When Se-In-Sn glass (19 at.% In and 11 at.% Sn, balance Se) is calculated with r²SCAN with HSE06's shift (remark: a learned potential made the glass), the refractive index at 1550 nm is 2.978.